Calculated properties

ordered In0.2Al0.8As0.6P0.4 in Imm2 by DFT-r2SCAN -> lowest zone-centre optic mode frequency (negative when imaginary) 58.90 cm-1, average linear thermal expansion coefficient at 300 K 3.592 10⁻⁶/K, Grüneisen coefficient at a temperature of 300 K 0.531, heat capacity at 300 K under constant pressure 43.64 J/(mol K), entropy at 298.15 K 54.08 J/(mol K)
Cu2CdSiS4 in I-42m by DFT-r2SCAN -> lowest zone-centre optic mode frequency (negative when imaginary) 60.85 cm-1, average linear thermal expansion coefficient at 300 K 8.694 10⁻⁶/K, Grüneisen coefficient at a temperature of 300 K 1.093, heat capacity at 300 K under constant pressure 177.92 J/(mol K), entropy at 298.15 K 241.68 J/(mol K)